Calculated properties

InCr5Se8 in Cm | r2SCAN | electric field gradient V<sub>zz</sub> at In -0.95 ×10²¹ V/m² | In-site field-gradient asymmetry parameter 0.45 | In quadrupolar coupling constant C<sub>Q</sub> (absolute value) 17.7 MHz | max. NQR freq. (In) 2.90 MHz
triclinic C<sub>32</sub>H<sub>26</sub>CuN<sub>8</sub>O<sub>10</sub> in P-1 | r2SCAN+rVV10 | electric field gradient V<sub>zz</sub> at Cu -9.45 ×10²¹ V/m² | Cu-site field-gradient asymmetry parameter 0.06 | Cu quadrupolar coupling constant C<sub>Q</sub> (absolute value) 50.3 MHz | max. NQR freq. (Cu) 25.1 MHz
tetragonal CeZnSbO in P4/nmm | r2SCAN | electric field gradient V<sub>zz</sub> at Zn -1.12 ×10²¹ V/m² | Zn-site field-gradient asymmetry parameter 0.18 | Zn quadrupolar coupling constant C<sub>Q</sub> (absolute value) 3.32 MHz | max. NQR freq. (Zn) 0.989 MHz | electric field gradient V<sub>zz</sub> at Sb 3.51 ×10²¹ V/m² | Sb-site field-gradient asymmetry parameter 0.01
Fr2Cu2VTe4 in C222 | r2SCAN+rVV10 | electric field gradient V<sub>zz</sub> at Fr -13.6 ×10²¹ V/m² | Fr-site field-gradient asymmetry parameter 0.05 | electric field gradient V<sub>zz</sub> at V 1.21 ×10²¹ V/m² | V-site field-gradient asymmetry parameter 0.11 | V quadrupolar coupling constant C<sub>Q</sub> (absolute value) 1.52 MHz | max. NQR freq. (V) 0.325 MHz
SrLaCuSe3 in Cmcm | r2SCAN+rVV10 | electric field gradient V<sub>zz</sub> at Sr -3.30 ×10²¹ V/m² | Sr-site field-gradient asymmetry parameter 0.52 | Sr quadrupolar coupling constant C<sub>Q</sub> (absolute value) 24.3 MHz | max. NQR freq. (Sr) 3.96 MHz | electric field gradient V<sub>zz</sub> at La 2.66 ×10²¹ V/m² | La-site field-gradient asymmetry parameter 0.35
Tl4SF2 in Cmcm | r2SCAN+rVV10 | electric field gradient V<sub>zz</sub> at S 0.42 ×10²¹ V/m² | S-site field-gradient asymmetry parameter 0.55 | S quadrupolar coupling constant C<sub>Q</sub> (absolute value) 0.706 MHz | max. NQR freq. (S) 0.370 MHz | electric field gradient V<sub>zz</sub> at F 1.92 ×10²¹ V/m² | F-site field-gradient asymmetry parameter 0.26
monoclinic TlAuBr<sub>2</sub>Cl<sub>2</sub> in C2/c | r2SCAN+rVV10 | electric field gradient V<sub>zz</sub> at Cl 26.5 ×10²¹ V/m² | Cl-site field-gradient asymmetry parameter 0.11 | Cl quadrupolar coupling constant C<sub>Q</sub> (absolute value) 52.3 MHz | max. NQR freq. (Cl) 26.2 MHz
hexagonal YScPt<sub>4</sub>Al<sub>2</sub> in P-6m2 | r2SCAN | electric field gradient V<sub>zz</sub> at Al 3.06 ×10²¹ V/m² | Al-site field-gradient asymmetry parameter 0.00 | Al quadrupolar coupling constant C<sub>Q</sub> (absolute value) 10.8 MHz | max. NQR freq. (Al) 3.25 MHz
Pb4Eu3BiO14 in R-3m | r2SCAN | electric field gradient V<sub>zz</sub> at Bi -17.3 ×10²¹ V/m² | Bi-site field-gradient asymmetry parameter 0.00 | Bi quadrupolar coupling constant C<sub>Q</sub> (absolute value) 176 MHz | max. NQR freq. (Bi) 29.4 MHz
monoclinic Y<sub>6</sub>CS<sub>2</sub> in C2/m | r2SCAN+rVV10 | electric field gradient V<sub>zz</sub> at S 1.36 ×10²¹ V/m² | S-site field-gradient asymmetry parameter 0.00 | S quadrupolar coupling constant C<sub>Q</sub> (absolute value) 2.29 MHz | max. NQR freq. (S) 1.14 MHz
trigonal TlBiCdCl<sub>6</sub> in P-31c | r2SCAN+rVV10 | electric field gradient V<sub>zz</sub> at Tl -0.35 ×10²¹ V/m² | Tl-site field-gradient asymmetry parameter 0.00 | electric field gradient V<sub>zz</sub> at Bi 2.13 ×10²¹ V/m² | Bi-site field-gradient asymmetry parameter 0.00 | Bi quadrupolar coupling constant C<sub>Q</sub> (absolute value) 21.8 MHz | max. NQR freq. (Bi) 3.63 MHz
triclinic C<sub>12</sub>H<sub>20</sub>Cl<sub>8</sub>N<sub>2</sub>Ni<sub>3</sub>O<sub>2</sub> in P-1 | r2SCAN+rVV10 | electric field gradient V<sub>zz</sub> at N 1.67 ×10²¹ V/m² | N-site field-gradient asymmetry parameter 0.18 | N quadrupolar coupling constant C<sub>Q</sub> (absolute value) 0.826 MHz | max. NQR freq. (N) 0.656 MHz | electric field gradient V<sub>zz</sub> at O -14.8 ×10²¹ V/m² | O-site field-gradient asymmetry parameter 0.69
orthorhombic CaCuScSeS<sub>2</sub> in Cmcm | r2SCAN | electric field gradient V<sub>zz</sub> at Se -4.18 ×10²¹ V/m² | Se-site field-gradient asymmetry parameter 0.80 | electric field gradient V<sub>zz</sub> at S 3.09 ×10²¹ V/m² | S-site field-gradient asymmetry parameter 0.42 | S quadrupolar coupling constant C<sub>Q</sub> (absolute value) 5.18 MHz | max. NQR freq. (S) 2.67 MHz
orthorhombic Cs<sub>2</sub>LiGaAs<sub>2</sub> in Ibam | r2SCAN+rVV10 | electric field gradient V<sub>zz</sub> at Cs -2.83 ×10²¹ V/m² | Cs-site field-gradient asymmetry parameter 0.25 | Cs quadrupolar coupling constant C<sub>Q</sub> (absolute value) 0.235 MHz | max. NQR freq. (Cs) 0.050 MHz | electric field gradient V<sub>zz</sub> at Li 0.132 ×10²¹ V/m² | Li-site field-gradient asymmetry parameter 0.37
tetragonal YNiRuSi<sub>2</sub> in I-4m2 | r2SCAN | electric field gradient V<sub>zz</sub> at Ru -3.84 ×10²¹ V/m² | Ru-site field-gradient asymmetry parameter 0.00 | Ru quadrupolar coupling constant C<sub>Q</sub> (absolute value) 42.7 MHz | max. NQR freq. (Ru) 12.8 MHz | electric field gradient V<sub>zz</sub> at Si -2.12 ×10²¹ V/m² | Si-site field-gradient asymmetry parameter 0.28
Ba2PdZn4Ge3 in P-4m2 | r2SCAN | electric field gradient V<sub>zz</sub> at Ba -2.75 ×10²¹ V/m² | Ba-site field-gradient asymmetry parameter 0.73 | Ba quadrupolar coupling constant C<sub>Q</sub> (absolute value) 15.7 MHz | max. NQR freq. (Ba) 8.50 MHz | electric field gradient V<sub>zz</sub> at Pd 10.3 ×10²¹ V/m² | Pd-site field-gradient asymmetry parameter 0.00
rhombohedral NiPtO<sub>2</sub> in R-3m | r2SCAN+U | electric field gradient V<sub>zz</sub> at Ni 1.17 ×10²¹ V/m² | Ni-site field-gradient asymmetry parameter 0.00 | Ni quadrupolar coupling constant C<sub>Q</sub> (absolute value) 4.57 MHz | max. NQR freq. (Ni) 2.29 MHz | electric field gradient V<sub>zz</sub> at O 5.19 ×10²¹ V/m² | O-site field-gradient asymmetry parameter 0.00
tetragonal La<sub>2</sub>PdCu<sub>4</sub>Ga<sub>3</sub> in P-4m2 | r2SCAN | electric field gradient V<sub>zz</sub> at La -4.14 ×10²¹ V/m² | La-site field-gradient asymmetry parameter 0.23 | La quadrupolar coupling constant C<sub>Q</sub> (absolute value) 20.6 MHz | max. NQR freq. (La) 4.39 MHz | electric field gradient V<sub>zz</sub> at Pd 7.17 ×10²¹ V/m² | Pd-site field-gradient asymmetry parameter 0.00
TiVFeRu in P4mm | r2SCAN | electric field gradient V<sub>zz</sub> at Ti 0.40 ×10²¹ V/m² | Ti-site field-gradient asymmetry parameter 0.00 | Ti quadrupolar coupling constant C<sub>Q</sub> (absolute value) 2.38 MHz | max. NQR freq. (Ti) 0.510 MHz | electric field gradient V<sub>zz</sub> at V -0.03 ×10²¹ V/m² | electric field gradient V<sub>zz</sub> at Fe 0.51 ×10²¹ V/m²
tetragonal Mg<sub>2</sub>Zr<sub>2</sub>Ag in I4/mmm | r2SCAN | electric field gradient V<sub>zz</sub> at Mg -0.47 ×10²¹ V/m² | Mg-site field-gradient asymmetry parameter 0.00 | Mg quadrupolar coupling constant C<sub>Q</sub> (absolute value) 2.28 MHz | max. NQR freq. (Mg) 0.685 MHz | electric field gradient V<sub>zz</sub> at Zr -0.49 ×10²¹ V/m² | Zr-site field-gradient asymmetry parameter 0.00
YNi6Pt6 in Immm | r2SCAN | electric field gradient V<sub>zz</sub> at Y -2.50 ×10²¹ V/m² | Y-site field-gradient asymmetry parameter 0.65
cubic AuGaCr<sub>4</sub>S<sub>8</sub> in F-43m | r2SCAN | electric field gradient V<sub>zz</sub> at Ga 0.26 ×10²¹ V/m² | Ga-site field-gradient asymmetry parameter 0.00 | Ga quadrupolar coupling constant C<sub>Q</sub> (absolute value) 1.07 MHz | max. NQR freq. (Ga) 0.535 MHz | electric field gradient V<sub>zz</sub> at Cr -0.58 ×10²¹ V/m² | Cr-site field-gradient asymmetry parameter 0.30
orthorhombic Zr<sub>6</sub>AlC<sub>4</sub> in Cmcm | r2SCAN | electric field gradient V<sub>zz</sub> at Al 1.44 ×10²¹ V/m² | Al-site field-gradient asymmetry parameter 0.03 | Al quadrupolar coupling constant C<sub>Q</sub> (absolute value) 5.09 MHz | max. NQR freq. (Al) 1.53 MHz
monoclinic Eu<sub>3</sub>B<sub>2</sub>S<sub>6</sub> in C2/c | r2SCAN | electric field gradient V<sub>zz</sub> at B 2.35 ×10²¹ V/m² | B-site field-gradient asymmetry parameter 0.04 | B quadrupolar coupling constant C<sub>Q</sub> (absolute value) 2.31 MHz | max. NQR freq. (B) 1.15 MHz